Calculated properties

r2SCAN+rVV10 gives Y2MgTe4 (Pnma) a volume of 34.5 Å³ per atom. r2SCAN gives the (311) surface of Ti2TcCo (Fm-3m) a work function of 3.59 eV. HSE06 predicts that Co2NiGa3 (110) (P4/mmm) (3.9 Å thick film) has a net magnetic moment of 0.56 μB per atom. r2SCAN gives La2W19O57 (P-1) a density of 7.34 g/cm³, an energy above competing phases of 0 meV/atom, a cohesive energy of 6.55 eV/atom and a states at Fermi level of 0.13 per eV per atom.